Simulation summary

Compound	Space group	Method	Result
HfB₂O₅	P1, no. 1	r²SCAN	conventional cell volume (Z = 1) 73.36 Å³
LiYPdGe	F-43m	SCAN	conventional cell volume 271.0 Å³; number of atoms in the cell 16
W₂IrPt	I4/mmm, no. 139	r2SCAN+SOC	conventional cell volume 120.3 Å³; number of formula units Z 2
InZn₅	P4/mmm, no. 123	LAK	conventional cell volume 104.2 Å³; number of atoms in the cell 6
Cs₂TlScF₆	Fm3̄m, no. 225	r2SCAN+rVV10	conventional cell volume 803.2 Å³; number of formula units Z 4; volume per atom 20.08 Å³
Al5As3Se3	Pmm2	MS1	conventional cell volume (Z = 1) 269.8 Å³; volume per atom 24.52 Å³
stannite Cu2HgSiTe4	I-42m	PET-OMAD-S (machine-learned potential)	conventional cell volume 440.2 Å³; number of formula units Z 2; volume per atom 27.52 Å³
Be₄Hg₂Zn₂Te₅Se₃	Cm, no. 8	GGA-PBEsol	conventional cell volume 779.8 Å³; number of atoms in the cell 32
NbRuB	Pmma, no. 51	r²SCAN	conventional cell volume (18 atoms) 218.9 Å³
MgLiBi	P4/nmm, no. 129	GGA-PBEsol	conventional cell volume (6 atoms) 136.0 Å³
WSe3	P4/nmm	r²SCAN	conventional cell volume (8 atoms) 280.7 Å³; volume per atom 35.09 Å³
Ni₂IrPtCu₂Al₂	P4̄m2, no. 115	r²SCAN	conventional cell volume 101.1 Å³; number of formula units Z 1; volume per atom 12.64 Å³
Pb₂BeTeO₆	Fm3̄m, no. 225	r²SCAN	conventional cell volume (Z = 4) 466.4 Å³; volume per atom 11.66 Å³
Ca₃₂Ti₇SnN₃₂	P1, no. 1	r2SCANh	conventional cell volume 1133 Å³; number of formula units Z 1; volume per atom 15.73 Å³
Rb₂PtC₂	P3̄m1, no. 164	PET-OMat-S (machine-learned potential)	conventional cell volume (Z = 1) 135.6 Å³; volume per atom 27.12 Å³
HfZrV₂Sn₂	Cmcm, no. 63	r²SCAN	conventional cell volume 464.8 Å³; number of formula units Z 4; volume per atom 19.37 Å³